First-principles data

| Formula | Symmetry | Functional | Result |
|---|---|---|---|
| film of RhTe on SiGe(110) | - | r2SCAN meta-GGA | interface energy -0.31 J/m² |
| YbYGe₂O₇ | C2 | r2SCAN meta-GGA | magnetisation 0.076 T |
| Ba₂SrWO₆ | C2/m | DD-r2SCANH with spin-orbit coupling | theoretical band gap 5.3 eV |
| SrNi₂In | P6₃/mmc | r2SCAN meta-GGA | bulk modulus 63 GPa |
| LaY₂AlO | P4/mmm | r2SCAN meta-GGA | states at the Fermi level per eV per atom of its element (La 5d) 0.87; states at the Fermi level per eV per atom of its element (La 4f) 0.10; states at the Fermi level per eV per atom of its element (Y 4d) 0.80; states at the Fermi level per eV per atom of its element (Al 3p) 0.13; states at the Fermi level per eV per atom of its element (O 2p) 0.072 |
| Sr₂PtCuSb₂ | P6̄m2 | r2SCAN meta-GGA | resistivity at 300 K of a square wire 8 nm wide in r2SCAN 35.6 μΩ cm |
| Mg₂Mn₂Ta₂O₉ | P3̄c1 | HSE06 hybrid DFT | theoretical band gap 4.3 eV |
| SrAg₃Mn₄O₁₂ | Im3̄ | r2SCAN+U | nearest neighbours (Mn–O) 1.98 Å; nearest neighbours (Ag–O) 2.04 Å; nearest neighbours (Sr–O) 2.65 Å |